Computed values

Task: estimate the r2SCAN with HSE06 band edges result for antisite Cu on the Y sublattice in 3R delafossite YCuO$_{2}$ (remark: further charges may be stable).
Answer: reorganization energy for electron capture by the q = -1 defect 0.80 eV, avg. phonon energy (e⁻ capture at q = -1) 49 meV and lower-bound estimate of the Huang–Rhys parameter S for electron trapping in charge state -1 16.4